DFT results

Task: estimate the r²SCAN result for MgFeRh<sub>2</sub> (P4/mmm).
Answer: CIELAB lightness L* 83, CIELAB a* -2, CIELAB yellow-blue coordinate b* 3 and CIE 1976 a,b chroma 3

Task: estimate the r²SCAN result for MgCuAl<sub>3</sub> (P2<sub>1</sub>/m).
Answer: CIELAB lightness L* 91, CIELAB a* 0.00, CIELAB yellow-blue coordinate b* -1 and CIE 1976 a,b chroma 2

Q: What does r²SCAN give for Sc<sub>2</sub>RhAl (P4/mmm)?
A: The CIELAB lightness L* is 78, the CIELAB a* is -1, the CIELAB yellow-blue coordinate b* is 3 and the CIE 1976 a,b chroma is 3.

Task: estimate the r²SCAN result for Y<sub>2</sub>Cu<sub>2</sub>Bi (P4/mbm).
Answer: CIELAB lightness L* 77, CIELAB a* 2, CIELAB yellow-blue coordinate b* 1 and CIE 1976 a,b chroma 2